Computed values

## Sr2ZnNAs in P2_1/m
r²SCAN results
cell volume (10 atoms): 227.2 Å³

## PdCo3SiGe3 in Cm
GGA-PBEsol results
unit cell volume: 212.5 Å³
number of atoms in the cell: 16

## Ca3C3Cl2 in Cmcm
r²SCAN results
conventional cell volume: 591.7 Å³
number of atoms in the cell: 32

## Lu2CuO4 in I4/mmm
HSE results
volume of the unit cell: 165.5 Å³
number of atoms in the cell: 14

## ThSi2-type YSi2 in I41/amd
GGA-PBEsol results
volume of the unit cell (Z = 4): 224.4 Å³

## Si3P4 in P-3m1
r²SCAN+rVV10 results
volume of the conventional unit cell (7 atoms): 132.0 Å³

## PbSnTe3 in R3m
rev-vdW-DF2 results
unit-cell volume (hexagonal axes): 491.5 Å³
number of formula units Z: 3
volume per atom: 32.77 Å³

## aluminum monoxycarbide in P-4m2
r²SCAN results
volume of the conventional unit cell (Z = 1): 44.26 Å³
volume per atom: 11.06 Å³